| formula | symmetry | case | theory | result |
|---|---|---|---|---|
| Sr3InRhO6 | R-3c | - | r²SCAN | O 2p orbital occupancy per atom 5.1; mean energy of the filled oxygen 2p states measured from the valence band edge -3.10 eV |
| intermetallic Cu5Al3 | Cmmm, orthorhombic | - | r²SCAN | bare plasma frequency ωpl 7.21 eV; r.m.s. Fermi speed 11.7 ×10⁵ m/s; product of electrical resistivity ρ and carrier mean free path λ 11.4 ×10⁻¹⁶ Ω m²; minimum unscreened plasma frequency 6.46 eV; maximum plasma frequency 7.64 eV; resistivity–mean free path product along the best axis 10.2 ×10⁻¹⁶ Ω m² |
| ScI3 (scandium iodide) | R-3, rhombohedral | iodine-site selenium (SeI) | r2SCAN+rVV10 with HSE06 band edges | donor level (+/0) above Ev 0.49 eV; donor level (+/0) below Ec 2.55 eV; acceptor level (0/-) above Ev 0.89 eV; acceptor level (0/-) below Ec 2.15 eV |
| AgZn6Al5 | C2/m | - | r²SCAN | ε2 at 3 eV excluding the intraband (Drude) term 12; ε2 at 5 eV excluding the intraband (Drude) term 1.9 |